First-principles data

triclinic AsBiMnO5 (space group P-1, triclinic); r2SCAN+U; 6s-projected electron count per Bi site in the occupied bands 1.7; centroid of the occupied Bi 6s PDOS (E_VBM = 0) -9.12 eV; 6p-projected electron count per Bi site in the occupied bands 1.4; centroid of the occupied Bi 6p PDOS (E_VBM = 0) -4.50 eV; 3d-projected electron count per Mn site in the occupied bands 5.1; centroid of the occupied Mn 3d PDOS (E_VBM = 0) -2.19 eV
orthorhombic Ba4S3Te (space group Cmmm, orthorhombic); r2SCAN+rVV10; 5p-projected electron count per Ba site in the occupied bands 6.0; centroid of the occupied Ba 5p PDOS (E_VBM = 0) -12.09 eV; 5s-projected electron count per Te site in the occupied bands 1.8; centroid of the occupied Te 5s PDOS (E_VBM = 0) -9.06 eV; 5p-projected electron count per Te site in the occupied bands 5.4; centroid of the occupied Te 5p PDOS (E_VBM = 0) -0.78 eV
orthorhombic Mg3Pd3Sn (space group Cmmm, orthorhombic); r2SCAN; 4d-projected electron count per Pd site in the occupied bands 9.6; E_F-referenced center of mass of the occupied Pd 4d partial DOS -3.44 eV; 5s-projected electron count per Sn site in the occupied bands 1.5; E_F-referenced center of mass of the occupied Sn 5s partial DOS -7.83 eV; 5p-projected electron count per Sn site in the occupied bands 3.3; E_F-referenced center of mass of the occupied Sn 5p partial DOS -3.19 eV
rhombohedral Al3Pd4 (space group R-3, rhombohedral); r2SCAN; 4d-projected electron count per Pd site in the occupied bands 9.4; E_F-referenced center of mass of the occupied Pd 4d partial DOS -3.73 eV; 3p-projected electron count per Al site in the occupied bands 2.1; E_F-referenced center of mass of the occupied Al 3p partial DOS -4.18 eV
monoclinic CuInSe3Zr (space group P21/m, monoclinic); r2SCAN; 4p-projected electron count per Se site in the occupied bands 4.6; centroid of the occupied Se 4p PDOS (E_VBM = 0) -3.19 eV
monoclinic C2OSe3Y6 (space group C2/m, monoclinic); r2SCAN; 4d-projected electron count per Y site in the occupied bands 1.8; E_F-referenced center of mass of the occupied Y 4d partial DOS -3.31 eV; 2p-projected electron count per C site in the occupied bands 3.4; E_F-referenced center of mass of the occupied C 2p partial DOS -2.27 eV; 2p-projected electron count per O site in the occupied bands 5.0; E_F-referenced center of mass of the occupied O 2p partial DOS -5.72 eV
orthorhombic IrY2 (space group Pnma, orthorhombic); r2SCAN; 4d-projected electron count per Y site in the occupied bands 2.0; E_F-referenced center of mass of the occupied Y 4d partial DOS -2.05 eV; 5d-projected electron count per Ir site in the occupied bands 8.1; E_F-referenced center of mass of the occupied Ir 5d partial DOS -2.55 eV
orthorhombic La2Ni3Si (space group Fmmm, orthorhombic); r2SCAN; 5d-projected electron count per La site in the occupied bands 2.3; E_F-referenced center of mass of the occupied La 5d partial DOS -2.28 eV; 4f-projected electron count per La site in the occupied bands 0.2; E_F-referenced center of mass of the occupied La 4f partial DOS -1.58 eV; 3d-projected electron count per Ni site in the occupied bands 8.9; E_F-referenced center of mass of the occupied Ni 3d partial DOS -1.82 eV
hexagonal Ce3Sb5Ti (space group P63/mcm, hexagonal); r2SCAN+rVV10; 5d-projected electron count per Ce site in the occupied bands 2.2; 4f-projected electron count per Ce site in the occupied bands 1.2; E_F-referenced center of mass of the occupied Ce 4f partial DOS -0.46 eV; 3d-projected electron count per Ti site in the occupied bands 2.9; E_F-referenced center of mass of the occupied Ti 3d partial DOS -1.93 eV; 5s-projected electron count per Sb site in the occupied bands 1.5
TlInCr2O8 (space group P-3m1); r2SCAN; 5p-projected electron count per In site in the occupied bands 0.6; centroid of the occupied In 5p PDOS (E_VBM = 0) -3.90 eV; 3d-projected electron count per Cr site in the occupied bands 3.9; centroid of the occupied Cr 3d PDOS (E_VBM = 0) -3.51 eV; 2p-projected electron count per O site in the occupied bands 4.7; centroid of the occupied O 2p PDOS (E_VBM = 0) -1.96 eV
Ba2SrCaPt (space group P4/mmm); r2SCAN; 5p-projected electron count per Ba site in the occupied bands 6.0; E_F-referenced center of mass of the occupied Ba 5p partial DOS -14.15 eV; 5d-projected electron count per Pt site in the occupied bands 9.6; E_F-referenced center of mass of the occupied Pt 5d partial DOS -2.96 eV
Y2Rh3PtIn2 (space group P3m1); r2SCAN; 5s-projected electron count per In site in the occupied bands 1.2; E_F-referenced center of mass of the occupied In 5s partial DOS -6.11 eV; 5p-projected electron count per In site in the occupied bands 2.0; E_F-referenced center of mass of the occupied In 5p partial DOS -3.07 eV
tetragonal SiSnV2Zr2 (space group P4mm, tetragonal); r2SCAN; 4d-projected electron count per Zr site in the occupied bands 3.2; E_F-referenced center of mass of the occupied Zr 4d partial DOS -1.77 eV; 3d-projected electron count per V site in the occupied bands 3.9; E_F-referenced center of mass of the occupied V 3d partial DOS -1.52 eV; 5s-projected electron count per Sn site in the occupied bands 1.3; E_F-referenced center of mass of the occupied Sn 5s partial DOS -8.14 eV
tetragonal F6GaLiMg (space group P42nm, tetragonal); r2SCAN; 4s-projected electron count per Ga site in the occupied bands 0.4; centroid of the occupied Ga 4s PDOS (E_VBM = 0) -5.00 eV; 4p-projected electron count per Ga site in the occupied bands 0.6; centroid of the occupied Ga 4p PDOS (E_VBM = 0) -3.06 eV; 2p-projected electron count per F site in the occupied bands 5.7; centroid of the occupied F 2p PDOS (E_VBM = 0) -1.60 eV
tetragonal MnRh4 (space group I4/m, tetragonal); r2SCAN; 3d-projected electron count per Mn site in the occupied bands 5.5; E_F-referenced center of mass of the occupied Mn 3d partial DOS -2.93 eV; 4d-projected electron count per Rh site in the occupied bands 8.2; E_F-referenced center of mass of the occupied Rh 4d partial DOS -2.96 eV
Ca2Pd4AuAs3 (space group P-4m2); r2SCAN; 4p-projected electron count per As site in the occupied bands 3.9; E_F-referenced center of mass of the occupied As 4p partial DOS -3.77 eV
orthorhombic InLa4Si3 (space group Pmm2, orthorhombic); r2SCAN; 5p-projected electron count per In site in the occupied bands 2.1; E_F-referenced center of mass of the occupied In 5p partial DOS -1.88 eV; 3p-projected electron count per Si site in the occupied bands 2.8; E_F-referenced center of mass of the occupied Si 3p partial DOS -2.40 eV
monoclinic AgAu2Sn4 (space group C2/m, monoclinic); r2SCAN; 4d-projected electron count per Ag site in the occupied bands 9.7; E_F-referenced center of mass of the occupied Ag 4d partial DOS -5.53 eV; 5d-projected electron count per Au site in the occupied bands 9.6; E_F-referenced center of mass of the occupied Au 5d partial DOS -5.20 eV; 5s-projected electron count per Sn site in the occupied bands 1.7; E_F-referenced center of mass of the occupied Sn 5s partial DOS -7.05 eV
rhombohedral La2MgO6Sn (space group R-3, rhombohedral); r2SCAN; 5d-projected electron count per La site in the occupied bands 1.2; centroid of the occupied La 5d PDOS (E_VBM = 0) -2.08 eV; 4f-projected electron count per La site in the occupied bands 0.2; centroid of the occupied La 4f PDOS (E_VBM = 0) -1.33 eV; 5s-projected electron count per Sn site in the occupied bands 0.6; centroid of the occupied Sn 5s PDOS (E_VBM = 0) -5.96 eV
monoclinic CSe5Ti4 (space group C2/m, monoclinic); r2SCAN; 3d-projected electron count per Ti site in the occupied bands 2.8; E_F-referenced center of mass of the occupied Ti 3d partial DOS -2.67 eV; 2p-projected electron count per C site in the occupied bands 3.5; E_F-referenced center of mass of the occupied C 2p partial DOS -3.41 eV; 4p-projected electron count per Se site in the occupied bands 4.5; E_F-referenced center of mass of the occupied Se 4p partial DOS -3.05 eV
triclinic Bi5O9Sr (space group P1, triclinic); r2SCAN+rVV10; 6s-projected electron count per Bi site in the occupied bands 1.6; E_F-referenced center of mass of the occupied Bi 6s partial DOS -9.33 eV; 6p-projected electron count per Bi site in the occupied bands 1.4; E_F-referenced center of mass of the occupied Bi 6p partial DOS -4.65 eV; 2p-projected electron count per O site in the occupied bands 5.0; E_F-referenced center of mass of the occupied O 2p partial DOS -3.43 eV
cubic Ca3Cr2O12Ti3 (space group Ia-3d, cubic); r2SCAN+U; 3d-projected electron count per Cr site in the occupied bands 4.0; centroid of the occupied Cr 3d PDOS (E_VBM = 0) -2.02 eV; 3d-projected electron count per Ti site in the occupied bands 2.0; centroid of the occupied Ti 3d PDOS (E_VBM = 0) -3.44 eV; 2p-projected electron count per O site in the occupied bands 5.0; centroid of the occupied O 2p PDOS (E_VBM = 0) -2.90 eV
Ca2LaGa6 (space group P6/mmm); r2SCAN; 5d-projected electron count per La site in the occupied bands 2.0; E_F-referenced center of mass of the occupied La 5d partial DOS -1.97 eV; 4f-projected electron count per La site in the occupied bands 0.1; E_F-referenced center of mass of the occupied La 4f partial DOS -1.54 eV; 4s-projected electron count per Ga site in the occupied bands 1.0; E_F-referenced center of mass of the occupied Ga 4s partial DOS -6.75 eV
β-CNb2 (space group P-31m, trigonal); r2SCAN; 4d-projected electron count per Nb site in the occupied bands 4.0; E_F-referenced center of mass of the occupied Nb 4d partial DOS -2.48 eV; 2p-projected electron count per C site in the occupied bands 3.2; E_F-referenced center of mass of the occupied C 2p partial DOS -4.01 eV
BaMg4Sn8 (space group I4/mmm); r2SCAN; 5p-projected electron count per Ba site in the occupied bands 6.0; E_F-referenced center of mass of the occupied Ba 5p partial DOS -14.30 eV; 5s-projected electron count per Sn site in the occupied bands 1.8; E_F-referenced center of mass of the occupied Sn 5s partial DOS -6.94 eV; 5p-projected electron count per Sn site in the occupied bands 2.9; E_F-referenced center of mass of the occupied Sn 5p partial DOS -3.00 eV
monoclinic Fe3Na3O16P4 (space group C2/c, monoclinic); r2SCAN+U; 3d-projected electron count per Fe site in the occupied bands 5.6; centroid of the occupied Fe 3d PDOS (E_VBM = 0) -5.79 eV; 3p-projected electron count per P site in the occupied bands 1.0; centroid of the occupied P 3p PDOS (E_VBM = 0) -5.05 eV; 2p-projected electron count per O site in the occupied bands 5.1; centroid of the occupied O 2p PDOS (E_VBM = 0) -2.89 eV
LaNi3Rh2 (space group Cmmm); r2SCAN; 4d-projected electron count per Rh site in the occupied bands 8.3; E_F-referenced center of mass of the occupied Rh 4d partial DOS -2.54 eV
YPt2In2 (space group P-3m1); r2SCAN; 4d-projected electron count per Y site in the occupied bands 2.0; E_F-referenced center of mass of the occupied Y 4d partial DOS -3.10 eV; 5d-projected electron count per Pt site in the occupied bands 9.0; E_F-referenced center of mass of the occupied Pt 5d partial DOS -3.36 eV; 5s-projected electron count per In site in the occupied bands 1.1; E_F-referenced center of mass of the occupied In 5s partial DOS -5.98 eV
monoclinic Co3Fe5 (space group P2/m, monoclinic); r2SCAN; 3d-projected electron count per Fe site in the occupied bands 6.7; E_F-referenced center of mass of the occupied Fe 3d partial DOS -2.97 eV; 3d-projected electron count per Co site in the occupied bands 7.8; E_F-referenced center of mass of the occupied Co 3d partial DOS -2.88 eV
monoclinic Mo2O13P3 (space group Cc, monoclinic); r2SCAN+U; 4d-projected electron count per Mo site in the occupied bands 3.4; centroid of the occupied Mo 4d PDOS (E_VBM = 0) -4.96 eV; 3p-projected electron count per P site in the occupied bands 1.0; centroid of the occupied P 3p PDOS (E_VBM = 0) -6.27 eV; 2p-projected electron count per O site in the occupied bands 4.9; centroid of the occupied O 2p PDOS (E_VBM = 0) -3.87 eV
monoclinic C11H19NO6 (space group P21, monoclinic); r2SCAN+rVV10; 2p-projected electron count per C site in the occupied bands 2.7; centroid of the occupied C 2p PDOS (E_VBM = 0) -4.48 eV; 1s-projected electron count per H site in the occupied bands 0.7; centroid of the occupied H 1s PDOS (E_VBM = 0) -4.79 eV; 2p-projected electron count per O site in the occupied bands 4.4; centroid of the occupied O 2p PDOS (E_VBM = 0) -3.25 eV
K6Ge2O7 (space group P21/c); r2SCAN; 3p-projected electron count per K site in the occupied bands 6.0; centroid of the occupied K 3p PDOS (E_VBM = 0) -12.01 eV; 4s-projected electron count per Ge site in the occupied bands 0.6; centroid of the occupied Ge 4s PDOS (E_VBM = 0) -5.99 eV; 4p-projected electron count per Ge site in the occupied bands 1.0; centroid of the occupied Ge 4p PDOS (E_VBM = 0) -2.85 eV